Calculated properties

CaNi3Zn2 in P6/mmm | PET-OMat-S (machine-learned potential) (remark: without LO-TO splitting) | highest zone-center phonon frequency 286 cm⁻¹
ML antimonene on a hafnium nitride (100) electrode | r2SCAN+rVV10 | unrelaxed work of separation 1.74 J/m² | spacing 2.96 Å | work function of the contact 2.30 eV | change of vacuum level on adding the sheet 1.61 eV